DFT results

Ca₃B₂N₄ (C2/m)
functional: r2SCAN
CBM effective mass: 1.10 mₑ

MnGa(101)/MnO₂(100)
functional: r²SCAN+rVV10
shortest film–substrate distance: 1.97 Å
interfacial dipole: -2.31 eV